PET-OMAD-S (machine-learned potential) run on BiPO4 (I41/a) finished: lowest zone-centre optic mode frequency (negative when imaginary) = 77.16 cm-1, mean linear expansion coefficient α at room temperature = 11.21 10⁻⁶/K, heat-capacity-weighted average of the mode Grüneisen parameters at room temperature = 1.907, heat capacity Cp at room temperature = 107.10 J/(mol K), standard entropy at 298.15 K = 117.60 J/(mol K); vs experimental value: BiPO4 (monoclinic, P21/c): standard entropy = 123 J/(mol K)